DFT results

Within GGA-PBEsol, Sr₂TaO₄ (I4/mmm, No. 139) is found to have a unit cell volume (14 atoms) of 200.7 Å³.

Within OFR2, iron disilicide (Cmce, No. 64) is found to have a unit cell volume (Z = 16) of 587.0 Å³.

Within PET-OMAD-S (machine-learned potential), cubic lithium sulphide is found to have a unit cell volume (Z = 4) of 180.6 Å³ and a volume per atom of 15.05 Å³.

LaAu₂ZnAl (F222, No. 22) was studied in HSE, where its unit cell volume (Z = 4) equals 423.8 Å³ and its volume per atom equals 21.19 Å³.

Within GGA-PBEsol, tetragonal germanium arsenide is found to have a unit cell volume (4 atoms) of 79.57 Å³ and a volume per atom of 19.89 Å³.

BaCdW₂O₈ (I-4, No. 82) was studied in DFT-LDA, where its unit cell volume equals 330.5 Å³ and its number of formula units Z equals 2.

Within HSE, CdZn₃GeO₆ (R3m, No. 160) is found to have a unit cell volume (hexagonal axes) of 391.2 Å³ and a number of formula units Z of 3.

Within r²SCAN, CdBi (R-3m, No. 166) is found to have a unit cell volume (hexagonal axes) of 436.8 Å³, a number of atoms in the cell of 12 and a volume per atom of 36.40 Å³.

Within MACE-MPA-0 (machine-learned potential), La₄SnAsTe₂ (P2/m, No. 10) is found to have a unit cell volume (8 atoms) of 268.8 Å³ and a volume per atom of 33.61 Å³.

In₂(CN₂)₃ (P6₃22, No. 182) was studied in r²SCAN, where its unit cell volume equals 308.4 Å³ and its number of atoms in the cell equals 22.

NdNi2Sn2 (I4/mmm) was studied in r²SCAN, where its unit cell volume equals 202.3 Å³ and its number of formula units Z equals 2.

palladium(II) selenide (P6₃mc, No. 186) was studied in rVV10, where its unit cell volume equals 92.38 Å³ and its number of atoms in the cell equals 4.

SnGe₂STe₂ (P-3m1, No. 164) was studied in DFT-LDA, where its unit cell volume equals 149.8 Å³, its number of formula units Z equals 1 and its volume per atom equals 24.96 Å³.

Within GGA-PBEsol, platinum silicide (C2/m, No. 12) is found to have a unit cell volume of 127.7 Å³ and a number of formula units Z of 4.

Within GGA-PBEsol, D022 titanium trialuminide is found to have a unit cell volume (8 atoms) of 124.8 Å³.

Within rSCAN, Sn3STe2 (I4/mmm) is found to have a unit cell volume (Z = 2) of 358.2 Å³.

Sr₂CaLaIr (P4/mmm, No. 123) was studied in BLYP, where its unit cell volume equals 203.0 Å³ and its number of atoms in the cell equals 5.

Within PET-OMat-S (machine-learned potential), IrRh₂ (I4/mmm, No. 139) is found to have a unit cell volume of 85.18 Å³, a number of formula units Z of 2 and a volume per atom of 14.20 Å³.

Within DFT-LDA, NaMgLa2 (Pmm2) is found to have a unit cell volume of 117.1 Å³, a number of formula units Z of 1 and a volume per atom of 29.27 Å³.

Pb2Sn2S3Te (Pmmm) was studied in GGA-PBEsol, where its unit cell volume equals 212.8 Å³ and its number of formula units Z equals 1.

AlGaHfMoO₈ (Cm, No. 8) was studied in r²SCAN, where its unit cell volume equals 293.7 Å³ and its number of formula units Z equals 2.

Within GGA-PBE, CaIn₂AsP (P6₃mc, No. 186) is found to have a unit cell volume of 263.4 Å³ and a number of formula units Z of 2.

RhPtO₄ (Cmmm, No. 65) was studied in GGA-PBEsol, where its unit cell volume (Z = 2) equals 126.5 Å³.

Th₃PN₃ (R-3, No. 148) was studied in r²SCAN, where its unit cell volume (hexagonal axes) equals 889.1 Å³ and its number of atoms in the cell equals 42.